ZnO (F-43m), -2% biaxial strain in the (001) plane by Tersoff (force field) → energy difference ΔE with respect to the unstrained lattice 5.995 meV/atom, mean in-plane stress (negative in compression) -4.248 GPa
cubic aluminum phosphide, -1.5% biaxial strain in the (001) plane by GFN1-xTB (tight binding) → energy difference ΔE with respect to the unstrained lattice 3.181 meV/atom, mean in-plane stress (negative in compression) -1.620 GPa
cubic aluminum arsenide, +1.5% uniaxial strain along [001] by LDA → energy difference ΔE with respect to the unstrained lattice 1.233 meV/atom, uniaxial normal stress (compression negative) 1.201 GPa
wurtzite lithium iodide, +1.5% shear strain between [11-20] and [0001] by PBE+SOC → energy difference ΔE with respect to the unstrained lattice 0.084 meV/atom, shearing stress 0.055 GPa
B1 yttrium monosulfide, +2% uniaxial strain along [110], other dimensions held by PET-OMat-S (machine-learned potential) → energy difference ΔE with respect to the unstrained lattice 3.327 meV/atom, uniaxial normal stress (compression negative) 2.466 GPa
In$_{2}$AlN$_{3}$ (I$\bar{4}$m2, tetragonal), +3.6% uniaxial strain along [001] by PBEsol → energy difference ΔE with respect to the unstrained lattice 5.961 meV/atom, uniaxial normal stress (compression negative) 4.187 GPa
CaMg$_{2}$Sb$_{2}$ (P$\bar{3}$m1, trigonal), +1% biaxial strain in the (0001) plane by PBEsol → energy difference ΔE with respect to the unstrained lattice 1.610 meV/atom, mean in-plane stress (negative in compression) 0.931 GPa
AlB$_{2}$N$_{2}$P (P3m1, trigonal), +1.5% biaxial strain in the (0001) plane by r²SCAN → energy difference ΔE with respect to the unstrained lattice 6.066 meV/atom, mean in-plane stress (negative in compression) 6.908 GPa
Cu$_{6}$Hg$_{3}$As$_{4}$S$_{12}$ (R3, rhombohedral), +1.5% uniaxial strain along [0001] by PBE → energy difference ΔE with respect to the unstrained lattice 1.048 meV/atom, uniaxial normal stress (compression negative) 1.125 GPa
rock-salt YSe (Fm-3m), -1% biaxial strain in the (001) plane by PET-MAD-S 1.6 (machine-learned potential) → energy difference ΔE with respect to the unstrained lattice 3.001 meV/atom, mean in-plane stress (negative in compression) -2.088 GPa
rhombohedral KNbO3 (R3m), -2.25% biaxial strain in the (0001) plane by PBEsol → energy difference ΔE with respect to the unstrained lattice 13.09 meV/atom, mean in-plane stress (negative in compression) -7.221 GPa
zincblende gallium antimonide, -1% biaxial strain in the (001) plane by PBE → energy difference ΔE with respect to the unstrained lattice 1.439 meV/atom, mean in-plane stress (negative in compression) -0.793 GPa
Zr2N2S (P-3m1), -1% biaxial strain in the (0001) plane by PET-MAD-S 1.6 (machine-learned potential) → energy difference ΔE with respect to the unstrained lattice 3.355 meV/atom, mean in-plane stress (negative in compression) -3.753 GPa
2H-MoSSe, +2% biaxial strain in the (0001) plane, other dimensions held by rev-vdW-DF2 → energy difference ΔE with respect to the unstrained lattice 10.75 meV/atom, mean in-plane stress (negative in compression) 4.551 GPa
ordered AlAs$_{0.5}$Sb$_{0.5}$ (P$\bar{4}$m2, tetragonal), +1.2% uniaxial strain along [001] by PET-OMat-S (machine-learned potential) → energy difference ΔE with respect to the unstrained lattice 0.678 meV/atom, uniaxial normal stress (compression negative) 0.707 GPa
GaAlO$_{3}$ (R3m, rhombohedral), +1% biaxial strain in the (0001) plane, other dimensions held by PET-OMat-S+D3(BJ) (machine-learned potential) → energy difference ΔE with respect to the unstrained lattice 2.807 meV/atom, mean in-plane stress (negative in compression) 4.314 GPa